CaGa₂Se₄ (#66) by DFT-r2SCAN → unit-cell volume 713.5 Å³, number of formula units Z 4, volume per atom 25.48 Å³
Hf₂Pd₂In (#127) by DFT-r2SCAN → unit-cell volume (10 atoms) 188.6 Å³, volume per atom 18.86 Å³